DFT results

1. WSTe (space group #6): PBE+D3(BJ) cell volume (Z = 4) 256.1 Å³
2. Ba10Th5Ta8W2N30 (space group #87): r²SCAN cell volume (Z = 2) 1768 Å³
3. PdAuSb8 (space group #21): PET-OMAD-S (machine-learned potential) cell volume (20 atoms) 505.2 Å³
4. Al (space group Im-3m): EAM (force field) cell volume 31.18 Å³, number of atoms in the cell 2, volume per atom 15.59 Å³
5. BaSrAu2S2F2 (space group P4mm): SevenNet-0 (machine-learned potential) cell volume 164.9 Å³, number of formula units Z 1
6. Rb4H4TeS3 (space group #8): GGA-PBEsol cell volume 591.6 Å³, number of atoms in the cell 24, volume per atom 24.65 Å³
7. Na2Lu4Si7CP2N16 (space group #8): r²SCAN cell volume 751.4 Å³, number of formula units Z 2
8. CsInVF5 (space group Imma): PBE+U cell volume (32 atoms) 669.8 Å³, volume per atom 20.93 Å³
9. Cd4I5Cl (space group P3m1): r2SCAN+rVV10 cell volume 344.1 Å³, number of formula units Z 1
10. W2CuGa4Al (space group #115): revTPSS cell volume (Z = 1) 114.1 Å³
11. BaAt3 (space group #11): r2SCAN+rVV10 cell volume 372.5 Å³, number of atoms in the cell 8
12. CsKInBi (space group #160): GGA-PBEsol cell volume (hexagonal axes, Z = 3) 511.8 Å³, volume per atom 42.65 Å³
13. TlPbI2Br (space group P4/mmm): PET-MAD-S 1.6 (machine-learned potential) cell volume (5 atoms) 230.2 Å³
14. Bi2Te2O7 (space group C2/m): HSE cell volume 387.4 Å³, number of formula units Z 2
15. YbP (space group Fm-3m): GGA-PBE cell volume (Z = 4) 177.0 Å³, volume per atom 22.13 Å³
16. MgZn2O3 (space group #156): MACE-MPA-0 (machine-learned potential) cell volume 74.13 Å³, number of formula units Z 1
17. tungsten violet oxide (space group #10): r²SCAN cell volume 882.4 Å³, number of atoms in the cell 67, volume per atom 13.17 Å³
18. Ti3V3MoW2Co3 (space group #44): SevenNet-0 (machine-learned potential) cell volume (Z = 2) 334.3 Å³, volume per atom 13.93 Å³
19. BaHOBr (space group P63mc): HSEsol+SOC cell volume (Z = 2) 183.3 Å³
20. LuTaC2 (space group #166): r²SCAN cell volume (hexagonal axes, Z = 3) 149.3 Å³, volume per atom 12.44 Å³
21. HfGeSe4 (space group I41/a): HSE cell volume 541.5 Å³, number of formula units Z 4
22. Be4SiGe3As4P4 (space group #8): GGA-PBE cell volume 603.1 Å³, number of atoms in the cell 32
23. Eu2VI6 (space group R-3): GGA-PBE cell volume (hexagonal axes, Z = 3) 1239 Å³
24. Cu5Al3F24 (space group #12): r2SCAN+U cell volume 948.5 Å³, number of atoms in the cell 64